First-principles data

| Formula | Symmetry | Case | Theory | Remark | Result |
|---|---|---|---|---|---|
| zircon-type HfSiO4 (110) with a body-centered cubic Mo (110) overlayer | - | - | r2SCAN+rVV10 | this method failed a lab check: work of separation | ideal work of separation 1.68 J/m² |
| C6H9Br2IN2 | P-1 | - | r2SCAN+rVV10 | - | EFG Vzz (I) 163 ×10²¹ V/m²; iodine electric field gradient (EFG) asymmetry parameter 0.02; I quadrupolar coupling magnitude 2710 MHz; highest ν_NQR(I) 813 MHz |
| tetragonal Ti4VC5 | I4/mmm | - | DFT (r2SCAN) | - | formation energy -0.89 eV atom⁻¹ |
| monoclinic Ca3Pt3Al8 | C2/m | - | DFT (r2SCAN) | - | reflectance at 450 nm 51 %; reflectance at 550 nm 58 %; reflectance at 633 nm 59 %; reflectance at 650 nm 59 % |
| tetragonal La2Pt4P3 | I-4m2 | - | DFT (r2SCAN) | - | bulk resistivity times mean free path along the axis where the product is largest 98.9 ×10⁻¹⁶ Ω m² |
| tetragonal W2Rh9Cu | P4/mmm | - | DFT (r2SCAN) | - | formation energy -0.19 eV atom⁻¹ |
| SrPdF4 | I4/mcm | - | DFT (r2SCAN) | - | frequency ω of the strongest infrared-active mode 477 cm-1; intensity of the strongest IR band 389 km/mol; infrared intensity sum 1246 km/mol; highest polar longitudinal optical phonon frequency 561 cm-1 |
| 1L-GeI2/1L-In2Se3-tet | - | - | r2SCAN+rVV10 | - | binding energy per unit area 10.9 meV Å⁻²; d_interlayer 3.64 angstrom; interface dipole barrier -0.0521 eV |
| hexagonal ScTi5 | P-62m | - | DFT (r2SCAN) | - | interband contribution to ε2 at 0.5 eV 47; interband contribution to ε2 at 0.75 eV 53; interband contribution to ε2 at 1 eV 36; interband contribution to ε2 at 1.25 eV 30; interband contribution to ε2 at 1.5 eV 28; interband contribution to ε2 at 2 eV 28 |
| triclinic RbInI3 | P-1 | - | r2SCAN+rVV10 | - | electron band mass 0.99 m_0 |
| orthorhombic ZnScRhO4 (011) | Imma | top layer half a layer of Sc, then Zn, from the bulk band edges | hybrid DFT (HSE06) | - | surface EA 1.44 eV |
| orthorhombic BaSr6Mg | Amm2 | - | DFT (r2SCAN) | - | net magnetization 0.02 μ_B/atom |